Computed values

compound & space group & theory & unit cell volume [Å³] & number of formula units Z \\
\hline
CoPd3 & P63/mmc & SevenNet-l3i5 (machine-learned potential) & 116.6 & 2 \\
orthorhombic silicon carbide & No. 65 & r2SCAN+D3(BJ) & 114.6 & 4 \\